First-principles data

With r²SCAN, we obtain for Pd₂CuZn₆ intermetallic (P6/mmm, hexagonal) a Cu quadrupolar coupling magnitude of 6.63 MHz, a highest nuclear quadrupole resonance frequency of copper of 3.31 MHz, a zinc electric field gradient (V_zz) of 3.10 ×10²¹ V/m², a η of the EFG at Zn of 0.71, a Zn quadrupolar coupling magnitude of 9.14 MHz and a highest nuclear quadrupole resonance frequency of zinc of 2.54 MHz.